According to PBEsol, monoclinic Cs₃RbBa₄I₁₂ (Pm) has a unit cell volume of 949.0 Å³ and a number of formula units Z of 1.

At the r2SCAN level, trigonal ordered Mg₀.₆Zn₀.₄ (P-3m1) shows a unit cell volume of 98.31 Å³ and a number of atoms in the cell of 5.

According to LDA, tetragonal In₄N₂PAs (P-42m) has a unit cell volume (Z = 1) of 161.7 Å³.

According to PBEsol, HfZrTiNi4As3P (Pm) has a unit cell volume (Z = 1) of 162.6 Å³.